Calculated properties

According to r²SCAN+rVV10 with HSE06 band edges, lithium in an interstitial position in tetragonal zinc(II) bromide (ZnBr2) (I4_1/acd) (remark: further charges may be stable) has an unpaired-electron count n_unp at a net charge of +1 of 0.00 and an unpaired-electron count n_unp at a net charge of 0 of 1.
At the r²SCAN level, monoclinic Tc3P (C2/m) shows a calculated band gap of 0.00 eV.
At the HSE level, monoclinic Cu2HgSiTe3S (Cm) shows a net spin moment of 0.00 μ_B/atom.
At the GGA-PBEsol level, tetragonal La3Ni4P4O2 (I4/mmm) shows an elastic shear modulus of 59 GPa and an E-modulus of 151 GPa.
At the r²SCAN+rVV10 level, triclinic C5H9N2NaO6 (P-1) shows a phonon contribution to the Helmholtz free energy (T = 50 K) of 192 meV atom⁻¹, a phonon contribution to the Helmholtz free energy (T = 100 K) of 190 meV atom⁻¹, a phonon contribution to the Helmholtz free energy (T = 200 K) of 183 meV atom⁻¹, a phonon contribution to the Helmholtz free energy (T = 298 K) of 172 meV atom⁻¹, a phonon contribution to the Helmholtz free energy (T = 600 K) of 115 meV atom⁻¹ and a phonon contribution to the Helmholtz free energy (T = 1000 K) of -1 meV atom⁻¹.
According to GGA-PBEsol, B4PAsSb2 (Amm2) (+1.5% biaxial strain in the (010) plane) has a strain energy of 6.438 meV atom⁻¹ and an average in-plane stress (tensile positive) of 4.506 GPa.
According to r²SCAN, orthorhombic BaCuTe2O7 (Ama2) has a maximum sphere-projected spin moment of 0.67 μ_B and an E(best non-AM order) − E(best AM order) of -19 meV per magnetic atom.
At the r²SCAN+U level, orthorhombic NiCoF4 (Cmmm) (at T = 600 K) shows a cutoff frequency for 50% of the phonon heat transport of 99 1/cm and a cutoff frequency for 90% of the phonon heat transport of 227 1/cm.